Task: estimate the r2SCAN meta-GGA result for orthorhombic ordered ScIn0.5Al0.5 in No. 65.
Answer: reflectance (450 nm) 48 %, reflectance (550 nm) 48 %, reflectance (633 nm) 49 % and reflectance (650 nm) 50 %

Q: What does r2SCAN meta-GGA give for tetragonal W2Ir9Pd in No. 123?
A: The reflectance (450 nm) is 67 %, the reflectance (550 nm) is 70 %, the reflectance (633 nm) is 67 % and the reflectance (650 nm) is 67 %.